Compound	Symmetry	Functional	Result
LaVSn	P4/nmm, no. 129	r²SCAN + spin-orbit coupling	m$_L$(La) with spins along the c direction -0.006 μ_B; m$_L$(V) with spins along the c direction -0.041 μ_B; V orbital moment for magnetization along the a axis -0.041 μ_B
Ga$_4$N$_3$	C2/m, no. 12	a learned potential, harmonic, on a structure that the potential relaxed and DFT didn't	MLIP-predicted lowest ω$_{opt}$(Γ) (< 0 if imaginary) 80 1/cm; highest Γ-point phonon frequency without LO-TO splitting (machine-learning potential) 646 1/cm; MLIP-predicted frequency of the softest cell-doubling mode (negative for an unstable mode) 50 1/cm; most negative phonon frequency (MLIP, 0 if no imaginary modes) 0 1/cm; highest phonon frequency from a machine-learned interatomic potential 685 1/cm; MLIP-predicted mean phonon wavenumber 336 1/cm